{"compound": "monoclinic Ca₄LaO₁₀B₃", "space_group": "Cm, monoclinic", "method": "r2SCAN+D4", "volume of the conventional unit cell (Z = 2) [Å³]": 461.5, "volume per atom [Å³]": 12.82}
{"compound": "orthorhombic GaIr₂Hf", "space_group": "Fmmm, orthorhombic", "method": "PBEsol", "unit cell volume [Å³]": 246.1, "number of atoms in the cell": 16}
{"compound": "Cs3Sn2Cl7", "space_group": "Fmm2", "method": "r2SCAN+rVV10", "cell volume (48 atoms) [Å³]": 1710, "volume per atom [Å³]": 35.63}
{"compound": "tetragonal Sc₃Fe₂B₂N₃", "space_group": "I4/mmm, tetragonal", "method": "r2SCAN", "volume of the unit cell [Å³]": 208.2, "number of formula units Z": 2}
{"compound": "triclinic AlSc₃GaN₅", "space_group": "P1, triclinic", "method": "PBEsol", "cell volume [Å³]": 128.2, "number of formula units Z": 1}
{"compound": "tetragonal InCs₂H₅", "space_group": "P4/mmm, tetragonal", "method": "PBEsol", "unit-cell volume [Å³]": 168.2, "number of formula units Z": 1}
{"compound": "tetragonal Mg₃BaSe₄", "space_group": "I-42m, tetragonal", "method": "HSEsol", "unit-cell volume (Z = 2) [Å³]": 424.3, "volume per atom [Å³]": 26.52}
{"compound": "orthorhombic Sn₄Pd₂EuNa", "space_group": "Amm2, orthorhombic", "method": "r2SCAN", "unit cell volume (Z = 2) [Å³]": 373.4}
{"compound": "tetragonal Y₂CaS₂F₄", "space_group": "I4/mmm, tetragonal", "method": "r2SCAN", "unit cell volume (18 atoms) [Å³]": 274.7}
{"compound": "Ca2CuO3", "space_group": "Immm", "method": "PBEsol", "conventional cell volume (Z = 2) [Å³]": 146.5}
{"compound": "orthorhombic C₃Si₅", "space_group": "Amm2, orthorhombic", "method": "PBEsol", "unit cell volume (16 atoms) [Å³]": 195.6}
{"compound": "RhBiP", "space_group": "P21/c", "method": "r2SCAN", "unit cell volume (12 atoms) [Å³]": 236.8, "volume per atom [Å³]": 19.73}
{"compound": "rhombohedral PbAlAu₂Li₄", "space_group": "R3m, rhombohedral", "method": "PBEsol", "cell volume V (hexagonal axes, Z = 3) [Å³]": 394.3, "volume per atom [Å³]": 16.43}
{"compound": "cubic LiNa₇Se₄", "space_group": "P-43m, cubic", "method": "PBE+D3", "cell volume V [Å³]": 300.7, "number of formula units Z": 1}
{"compound": "tetragonal NiFe₃Zr₈", "space_group": "P422, tetragonal", "method": "HSE06", "cell volume (12 atoms) [Å³]": 223.1}
{"compound": "tetragonal MgCsRbCl₄", "space_group": "I4mm, tetragonal", "method": "PET-OMat-S (machine-learned potential)", "volume of the conventional unit cell [Å³]": 439.7, "number of atoms in the cell": 14}
{"compound": "tetragonal ZnCuTe₂", "space_group": "I-42d, tetragonal", "method": "r2SCAN+rVV10", "unit cell volume (16 atoms) [Å³]": 419.2}
{"compound": "rhombohedral Ca₂Ge₃O₈", "space_group": "R-3c, rhombohedral", "method": "r2SCAN", "conventional cell volume (hexagonal axes) [Å³]": 2752, "number of formula units Z": 18, "volume per atom [Å³]": 11.76}
{"compound": "orthorhombic Ti₁₆N₁₉", "space_group": "Fmmm, orthorhombic", "method": "r2SCAN", "unit-cell volume [Å³]": 3010, "number of atoms in the cell": 280}
{"compound": "alpha-PbO2-type SnO₂", "method": "rigid-ion Morse (force field)", "cell volume (12 atoms) [Å³]": 142.2}
{"compound": "trigonal Zn₅MgO₆", "space_group": "P31m, trigonal", "method": "PET-MAD-S 1.6+D3(BJ) (machine-learned potential)", "volume of the unit cell [Å³]": 140.2, "number of atoms in the cell": 12, "volume per atom [Å³]": 11.69}
{"compound": "Zr2WMo3", "space_group": "R-3m", "method": "rev-vdW-DF2", "cell volume V (hexagonal axes) [Å³]": 326.3, "number of atoms in the cell": 18, "volume per atom [Å³]": 18.13}
{"compound": "ScNi2Al", "space_group": "Fm-3m", "method": "r2SCAN", "cell volume [Å³]": 216.8, "number of formula units Z": 4}
{"compound": "rhombohedral IrMgBa₃O₆", "space_group": "R-3c, rhombohedral", "method": "r2SCAN", "unit cell volume (hexagonal axes) [Å³]": 1015, "number of atoms in the cell": 66, "volume per atom [Å³]": 15.38}